DFT results

HSE06 predicts that Pb3MgSe2Te2 (R3m, #160) has a unit-cell volume (hexagonal axes, Z = 3) of 713.5 Å³ and a volume per atom of 29.73 Å³.
PBE predicts that ordered Sc0.8In0.2N (I4/m, #87) has a unit cell volume (20 atoms) of 236.8 Å³ and a volume per atom of 11.84 Å³.
PBEsol gives La2ScAlSe6 (Fm-3m, #225) a cell volume of 969.7 Å³ and a number of atoms in the cell of 40.
r2SCAN gives InAlSn (Pmma, #51) a unit-cell volume (48 atoms) of 1124 Å³ and a volume per atom of 23.42 Å³.